Computed values

compound; space group; functional; remark; result
K3AsSeS3; R3c; r2SCAN; -; "cell volume V (hexagonal axes) 1409 Å³; number of atoms in the cell 48; volume per atom 29.36 Å³"
trigonal SnGeSi₂Se₈; P3, #143; r2SCAN; -; "cell volume V 445.7 Å³; number of atoms in the cell 12"
orthorhombic IrSrGe₃; Fmm2, #42; PBEsol; -; cell volume V (Z = 4) 397.7 Å³
orthorhombic Al₂AgCr; Pmm2, #25; r2SCAN; -; "cell volume V 1236 Å³; number of formula units Z 20"
cubic InScMgCa; F4̄3m, #216; MS2; -; "cell volume V (16 atoms) 402.8 Å³; volume per atom 25.17 Å³"
hexagonal LiAgNaSb; P6₃mc, #186; PBEsol; -; "cell volume V 170.5 Å³; number of formula units Z 2"
NiPdAs; P4/nmm; r2SCAN; -; "cell volume V (6 atoms) 84.42 Å³; volume per atom 14.07 Å³"
In6P3As2Sb; P-4m2; GFN1-xTB (tight binding); -; "cell volume V 338.1 Å³; number of atoms in the cell 12"
orthorhombic PtPdSr₂Ge₆; Amm2, #38; PBEsol; -; "cell volume V 404.6 Å³; number of atoms in the cell 20; volume per atom 20.23 Å³"
BiAu17Al18S36; Amm2; B3LYP; -; "cell volume V 2951 Å³; number of formula units Z 2"
NiAg2Al3; P3m1; MACE-MPA-0 (machine-learned potential); -; cell volume V (Z = 1) 93.40 Å³
tetragonal SnMgO₂; P4mm, #99; PBE+D3(BJ); -; cell volume V (4 atoms) 68.37 Å³
LiNi2Si; Fm-3m; WC; -; cell volume V (16 atoms) 165.4 Å³
tetragonal indium monobismuthide; P4/nmm, #129; optB88-vdW; -; "cell volume V 130.2 Å³; number of atoms in the cell 4"
hexagonal SnZr₄C₂Se; P6̄m2, #187; r2SCAN; -; "cell volume V 138.7 Å³; number of atoms in the cell 8; volume per atom 17.33 Å³"
orthorhombic HgCd₃S₂SeTe; Amm2, #38; Stillinger-Weber (force field); -; cell volume V (16 atoms) 443.7 Å³
MgZr4Zn; P4/mmm; vdW-DF2; doubtful: it relaxed to a cell whose proportions differ from the given one's by over 8%; "cell volume V 137.1 Å³; number of formula units Z 1"
orthorhombic CoLi₂S₂; Fdd2, #43; r2SCAN; -; cell volume V (Z = 8) 681.6 Å³
trigonal HfGaN₂; P3m1, #156; r2SCAN+rVV10; -; "cell volume V 47.72 Å³; number of atoms in the cell 4"
rhombohedral ZrSHCl; R3m, #160; rVV10; -; "cell volume V (hexagonal axes) 207.6 Å³; number of formula units Z 3"
trigonal Ti₃NO₂; P3̄m1, #164; HSE06; -; "cell volume V 57.16 Å³; number of formula units Z 1"
trigonal MgPb₂Se₂Te; P3̄m1, #164; PET-MAD-S 1.6 (machine-learned potential); -; "cell volume V (6 atoms) 168.8 Å³; volume per atom 28.13 Å³"
Ni2PtO6; P-31m; r2SCAN+rVV10; -; "cell volume V 92.97 Å³; number of formula units Z 1; volume per atom 10.33 Å³"
HfSi2O6; C2; MACE-MPA-0+D3(BJ) (machine-learned potential); -; cell volume V (Z = 2) 277.2 Å³